DFT results

Crystal & Space group & System & Theory & Calculated minimum vertical band gap [eV] & measured \\
\hline
SnS & Cmc21 & P = 1 GPa & rev-vdW-DF2 & 0.791 & SnS (orthorhombic, Pnma) at ambient pressure: smallest direct gap = 1.3 eV (bulk) \\
SrCa2Se3 & P-3m1 & - & M11 & 8.388 & - \\
Ca2NaAsO & P4/mmm & - & mBJ & 1.679 & - \\
Ba2H3Br & P-3m1 & - & GLLB-SC & 5.152 & - \\